With r2SCAN, we obtain for Nb4AlB (P4/mcc) a mean imaginary dielectric constant ε₂ due to interband transitions at wavelengths of 800 to 2500 nm of 39.
With r2SCAN, we obtain for ScPt2Cu (P4/mmm) an EFG tensor eigenvalue Vzz for Sc of -1.71 ×10²¹ V/m², a Sc-site field-gradient asymmetry parameter of 0.00, a magnitude of e²qQ/h at the Sc site of 9.08 MHz, a highest nuclear quadrupole resonance frequency of scandium of 1.95 MHz, an EFG tensor eigenvalue Vzz for Cu of -2.65 ×10²¹ V/m² and a Cu-site field-gradient asymmetry parameter of 0.00.
With r2SCAN+rVV10, we obtain for CaEu2AsBr3 (P4/mmm) a volume per atom of 31.3 A^3/atom.
With HSE06, we obtain for O vacancy in MgMoTeO6 (P21212) (site 4c at 0.15 0.28 0.57) a charge-state transition level (2+/+) referenced to the VBM of 2.59 eV, a charge-state transition level (2+/+) under the CBM of 1.60 eV, a charge-state transition level (+/2-) referenced to the VBM of 3.54 eV and a charge-state transition level (+/2-) under the CBM of 0.65 eV.